{"compound": "VRh2Ga", "space_group": "P4/mmm", "method": "DFT (PBEsol)", "unit cell volume [Å³]": 53.22, "number of atoms in the cell": 4, "volume per atom [Å³]": 13.30}
{"compound": "γ-GeTe", "space_group": "Pnma", "method": "rev-vdW-DF2", "volume of the unit cell (Z = 4) [Å³]": 216.7}
{"compound": "MgNi₂Ga", "space_group": "P4/mmm", "method": "vdW-DF2", "volume of the unit cell (Z = 1) [Å³]": 56.35}
{"compound": "gold monoiodide (AuI)", "space_group": "P4₂/ncm", "method": "r2SCAN meta-GGA", "unit cell volume [Å³]": 276.7, "number of formula units Z": 4}